DFT results

Task: estimate the DFT (PBEsol) result for Cs2HfI6 [Fm-3m].
Answer: minimum optical phonon frequency ω_min at the Γ point (imaginary modes negative) 14.45 cm-1

Q: What does PBE+D3(BJ) give for hexagonal ordered MoS0.5Se1.5 [P-6m2] (-1% biaxial strain in the (0001) plane)?
A: The hole conductivity effective mass (directional harmonic mean) is 1.246 mₑ, the E_strain is 3.056 meV per atom and the mean biaxial stress (tension positive) is -2.439 GPa.

Q: What does hybrid DFT (HSE06) give for KSb(BF4)F3 [R3m]?
A: The calculated minimum direct energy gap is 6.98 eV.

Task: estimate the DFT (r2SCAN) result for monoclinic (CH4O)(Cl2) [P21].
Answer: volume 16 Å³/atom

Q: What does DFT (r2SCAN) give for orthorhombic CeRuC2 [Cmcm]?
A: The ρ is 8.24 g/cm³, the ΔE vs. competing phases is -42 meV per atom, the cohesive energy (E_coh) is 6.68 eV atom⁻¹ and the density of states at the Fermi energy is 0.50 per eV per atom.

Q: What does r2SCAN, averaged at 300 K give for Tl2MgZrS4 [C2/c]?
A: The average effective mass of holes is 0.36 mₑ.

Q: What does DFT (r2SCAN) give for CsPH2 [Cmcm]?
A: The ρ is 3.06 g/cm³, the ΔE vs. competing phases is -48 meV per atom and the cohesive energy (E_coh) is 2.56 eV atom⁻¹.

Q: What does phonons alone in r2SCAN, at 300 K give for fcc nickel hydride?
A: The mean free path of conduction electrons at 300 K with the r2SCAN meta-GGA is 15.0 nm.